Computed values

Within r²SCAN, Ca4Zn [I4/mmm, #139] is found to have a shear modulus of 14.1 GPa, a Young's modulus of 34.9 GPa, a Poisson ratio of 0.24, a density of 2.13 g/cm³, a hydrostatic bulk modulus of 22.0 GPa and a universal anisotropy index of 0.43.
RbSH [I4/m, #87] was studied in r2SCAN+rVV10, where its shear modulus equals 12 GPa and its Young's modulus equals 30 GPa.
Within r²SCAN, ordered ZrSb0.5As0.5 [P6_3/mmc, #194] is found to have a shear modulus of 63.6 GPa, a Young's modulus of 161 GPa, a Poisson ratio of 0.26, a density of 7.03 g/cm³, a hydrostatic bulk modulus of 113 GPa and a universal anisotropy index of 0.99.
Sr3In [Fm-3m, #225] was studied in r²SCAN, where its shear modulus equals 10 GPa and its Young's modulus equals 25 GPa.
Within r2SCAN+rVV10, chalcopyrite ZnSnN2 is found to have a shear modulus of 68 GPa and a Young's modulus of 177 GPa.
Within r²SCAN, LuZr2As3 [P-3m1, #164] is found to have a shear modulus of 69 GPa and a Young's modulus of 171 GPa.
SrLaAlO4 [I4mm, #107] was studied in r²SCAN, where its shear modulus equals 90 GPa and its Young's modulus equals 228 GPa.
ordered Ta0.5Nb0.5Ni3 [Pmm2, #25] was studied in r²SCAN, where its shear modulus equals 87.2 GPa, its Young's modulus equals 233 GPa, its Poisson ratio equals 0.34, its density equals 10.8 g/cm³, its hydrostatic bulk modulus equals 237 GPa and its universal anisotropy index equals 0.44.
W3Re2C2N [P-6m2, #187] was studied in GGA-PBEsol, where its shear modulus equals 228 GPa and its Young's modulus equals 576 GPa.
Within r2SCAN+U, MgTiW(PO4)3 [Cc, #9] is found to have a shear modulus of 42.9 GPa, a Young's modulus of 116 GPa, a Poisson ratio of 0.35, a density of 3.98 g/cm³, a hydrostatic bulk modulus of 128 GPa and a universal anisotropy index of 0.30.
Within r2SCAN+rVV10, PtS2 [R-3m, #166] is found to have a shear modulus of 26 GPa and a Young's modulus of 67 GPa.
Within r2SCAN+rVV10, C3H10Br3HgN [P21/c] is found to have a shear modulus of 4.5 GPa, a Young's modulus of 12.0 GPa, a Poisson ratio of 0.32, a density of 3.37 g/cm³, a hydrostatic bulk modulus of 11.0 GPa and a universal anisotropy index of 0.67.